DFT results

r2SCAN+rVV10 run on HgNa₆Te₃ [#139] finished: unit cell volume (20 atoms) = 596.8 Å³
PBEsol run on Ir₅Re [#65] finished: conventional cell volume (12 atoms) = 169.3 Å³, volume per atom = 14.11 Å³
r²SCAN run on Be₂Ni₃Zr [#191] finished: volume of the unit cell (6 atoms) = 68.34 Å³
r2SCAN+D3(BJ) run on AsS₂ [#205] finished: volume of the unit cell (12 atoms) = 226.5 Å³
LDA run on NbIrCuAl [F-43m] finished: cell volume V = 225.4 Å³, number of atoms in the cell = 16
PBEsol run on InBN2 [P-4m2] finished: volume of the conventional unit cell = 39.65 Å³, number of atoms in the cell = 4
r2SCAN+rVV10 run on ordered W₀.₅Mo₀.₅Se₀.₂₅Te₁.₇₅ [#8] finished: unit-cell volume (24 atoms) = 604.8 Å³
LDA run on PtSe [#166] finished: cell volume (hexagonal axes, Z = 6) = 225.4 Å³, volume per atom = 18.78 Å³
PBEsol run on Al₄Cu₂Rh [#12] finished: cell volume = 192.9 Å³, number of formula units Z = 2
r²SCAN run on BeLiPt₂ [#187] finished: cell volume = 52.12 Å³, number of atoms in the cell = 4
PBE run on ZrWO4F2 [Pmmm] finished: cell volume = 129.5 Å³, number of formula units Z = 1
LDA run on ilmenite-type MgGeO3 [R-3] finished: volume of the conventional unit cell (hexagonal axes) = 283.8 Å³, number of formula units Z = 6, volume per atom = 9.460 Å³
PBEsol run on B3 AlP finished: unit-cell volume (8 atoms) = 163.5 Å³
PBE run on Ti2MoCN2 [Imm2] finished: unit cell volume = 120.1 Å³, number of atoms in the cell = 12, volume per atom = 10.01 Å³
PBEsol run on Ni₂PdPt₂Ru [#119] finished: conventional cell volume = 316.6 Å³, number of atoms in the cell = 24
optB88-vdW run on Hg₇S₄Se₃ [#160] finished: unit cell volume (hexagonal axes, 42 atoms) = 1197 Å³
SevenNet-l3i5 (machine-learned potential) run on Ba2SnRuO6 [Fm-3m] finished: unit cell volume = 566.4 Å³, number of atoms in the cell = 40
bond-order (force field) run on zinc-blende CdSe [F-43m] finished: volume of the unit cell = 220.8 Å³, number of formula units Z = 4, volume per atom = 27.60 Å³
r2SCAN+rVV10 run on Cd₂Cl₆Pb [#162] finished: unit-cell volume (9 atoms) = 242.0 Å³
r2SCAN+rVV10 run on Cl₆Fr₂KTl₃ [#38] finished: cell volume V = 863.9 Å³, number of atoms in the cell = 24, volume per atom = 36.00 Å³
rev-vdW-DF2 run on α-HgS finished: volume of the unit cell (6 atoms) = 147.6 Å³
r²SCAN run on As₂CdO₆ [#162] finished: cell volume V = 99.72 Å³, number of atoms in the cell = 9
r2SCAN+rVV10 run on OSSn [#14] finished: unit cell volume (Z = 4) = 214.0 Å³
r²SCAN run on HfIr₂Sc [#123] finished: volume of the conventional unit cell = 68.25 Å³, number of atoms in the cell = 4